DFT results

Compound; Space group; Functional; Remark; Result
yttrium scandium indium nitride (YSc2In2N5); Immm; DFT-PBEsol; -; volume of the unit cell (20 atoms) 248.2 Å³
Al5GaN6; P4/mmm; DFT (r2SCAN); -; "unit-cell volume (12 atoms) 101.1 Å³; volume per atom 8.425 Å³"
NH4InBr2; Pmm2; r²SCAN+rVV10; -; "cell volume V (8 atoms) 126.6 Å³; volume per atom 15.82 Å³"
CsCNS; Pnma; DFT-PBEsol; -; "volume of the unit cell (Z = 4) 409.8 Å³; volume per atom 25.62 Å³"
AlPS2Se2; P1; DFT (r2SCAN); -; conventional cell volume (6 atoms) 149.1 Å³
Pd6CuAg2; Fmmm; DFT (r2SCAN); -; "volume of the unit cell (36 atoms) 542.2 Å³; volume per atom 15.06 Å³"
CaYMnNbO6; Pc; DFT (r2SCAN); -; volume of the conventional unit cell (20 atoms) 243.2 Å³
Ta3N2S2; P63/mmc; r²SCAN+rVV10; -; "unit cell volume 194.0 Å³; number of formula units Z 2; volume per atom 13.86 Å³"
samarium zinc germanide (Sm2Zn6Ge3); P-62m; DFT (r2SCAN); -; cell volume V (Z = 1) 200.0 Å³
Zn2Ga2S5; C2; DFT (r2SCAN); -; "volume of the unit cell 374.4 Å³; number of formula units Z 2"
cadmium mercury oxide (CdHgO2); C2/m; DFT (r2SCAN); -; "cell volume V 133.1 Å³; number of formula units Z 2"
cadmium neptunium fluoride (CdNp2F11); Ibam; r²SCAN+U; -; "volume of the unit cell 923.4 Å³; number of atoms in the cell 56"
chromium molybdenum nitride (CrMoN2); Pnnm; DFT-PBE; doubtful: the cells may differ in a second way, such as a distortion that only some of them made, so their differences needn't come from the stated change; unit-cell volume (8 atoms) 73.45 Å³
Cs2ScTlCl6; Fm-3m; DFT (LDA); -; volume of the conventional unit cell (Z = 4) 1232 Å³
FeTeS; Pmn21; DFT-PBE; -; "volume of the unit cell (Z = 2) 104.3 Å³; volume per atom 17.38 Å³"
hafnium zirconium platinum selenide (HfZr2PtSe8); Pm; rev-vdW-DF2; -; cell volume (Z = 1) 287.4 Å³
barium strontium titanium oxide (BaSrTi2O6); Pm; BLYP; -; cell volume V (10 atoms) 135.0 Å³
LaB3O6; C2/c; hybrid DFT (HSE06); -; "volume of the conventional unit cell 422.8 Å³; number of formula units Z 4"
potassium copper scandium selenide (KCuSc2Se4); Cmcm; r²SCAN+rVV10; -; "conventional cell volume 725.1 Å³; number of atoms in the cell 32; volume per atom 22.66 Å³"
CuGaSnTe4; I-4; DFT (LDA); -; "cell volume V 415.6 Å³; number of atoms in the cell 14; volume per atom 29.68 Å³"
rubidium lithium oxide (RbLiO); P63/mmc; DFT (r2SCAN); -; cell volume V (6 atoms) 91.80 Å³
hcp Pt; P63/mmc; hybrid DFT (HSE06); -; cell volume V (2 atoms) 30.51 Å³
WReS4; P-6m2; PBE+D3(BJ); -; "cell volume 102.9 Å³; number of formula units Z 1; volume per atom 17.16 Å³"
CrB-type ScSi; Cmcm; DFT-PBE; -; unit-cell volume (Z = 4) 145.2 Å³
cobalt sulfide (Co4S15); Pm; r²SCAN+rVV10; -; volume of the unit cell (Z = 1) 360.1 Å³
intermetallic Ni5Sn; Cmmm; DFT-PBEsol; -; "unit cell volume (Z = 2) 140.8 Å³; volume per atom 11.73 Å³"
C8H20AuF6N4P; C2/m; r²SCAN+rVV10; -; "cell volume 713.6 Å³; number of formula units Z 2"
LiICl4; P-1; r²SCAN+D4; -; "volume of the unit cell (Z = 1) 151.4 Å³; volume per atom 25.24 Å³"
Bi6Sb2AsPO8Cl2; P1; DFT-PBE; -; "unit cell volume 388.3 Å³; number of formula units Z 1; volume per atom 19.42 Å³"
cesium barium phosphide (CsBaP); P4/nmm; PET-OMat-S+D3(BJ) (machine-learned potential); -; "unit cell volume 255.6 Å³; number of formula units Z 2"
NbO2(ClO2); C2; r²SCAN+rVV10; -; volume of the conventional unit cell (Z = 4) 356.2 Å³
tantalum hafnium carbide (TaHfC2); R3m; SevenNet-0 (machine-learned potential); -; "unit cell volume (hexagonal axes) 145.1 Å³; number of atoms in the cell 12; volume per atom 12.10 Å³"